1. Ca2PtPd (space group P4/mmm): TM DOS within ~0.2 eV of EF 0.294 states/eV per atom, mean Fermi speed 6.357 10⁵ m/s
2. PdNi4Ag (space group F-43m), on the lattice of PdCu4Ag: DFT (PBEsol) DOS within ~0.2 eV of EF 1.694 states/eV per atom, maximum atom-resolved spin moment 0.007 μ_B
3. Al3PtWTi (space group Amm2, #38), -3% uniaxial strain along [010]: r2SCAN+SOC DOS within ~0.2 eV of EF 0.285 states/eV per atom, E_strain 5.861 meV per atom, σ (uniaxial, tension positive) -4.231 GPa
4. PbCoGdSi2 (space group Aem2, #39), at 7.5 GPa: DFT (PBEsol) DOS within ~0.2 eV of EF 0.417 states/eV per atom, near-EF spin polarization -8.43 %, maximum atom-resolved spin moment 6.904 μ_B
5. Pd3AuW2 (space group Pmm2, #25): r2SCAN meta-GGA DOS within ~0.2 eV of EF 0.508 states/eV per atom
6. PdCoB2 (space group Pmc2_1, #26): HSEsol DOS within ~0.2 eV of EF 0.359 states/eV per atom
7. In2Rb (space group Imma, #74), on the lattice of CsIn2: HSE06 hybrid DFT DOS within ~0.2 eV of EF 0.633 states/eV per atom
8. NbW (space group Fd-3m): r2SCAN meta-GGA DOS within ~0.2 eV of EF 0.650 states/eV per atom, mean Fermi speed 7.293 10⁵ m/s, free-carrier plasma energy averaged over all directions 7.981 eV, orientationally averaged ρλ figure of merit 6.764 10⁻¹⁶ Ω m², ΔE relative to Cmmm -21.12 meV per atom